First-principles data

- vanadium gallium carbide V2GaC (P6_3/mmc): PBEsol, quasi-harmonic to first order, at constant pressure isobaric heat capacity Cp at room temperature (PBEsol) 79.6 J/(mol K)
- β-SbO2: PBEsol, quasi-harmonic to first order, at constant pressure isobaric heat capacity Cp at room temperature (PBEsol) 2.35 k_B per atom; vs observed: Sb2O4 (phase not stated): heat capacity = 113.7 J/(mol K) (284.9 K)
- B3 BeSe: PBEsol, quasi-harmonic to first order, at constant pressure isobaric heat capacity Cp at room temperature (PBEsol) 39.8 J/(mol K)
- Zr-Cu-Al compound ZrCuAl2 (R-3m): PBEsol, quasi-harmonic to first order, at constant pressure, with the electrons' part, if any isobaric heat capacity Cp at room temperature (PBEsol) 92.0 J/(mol K)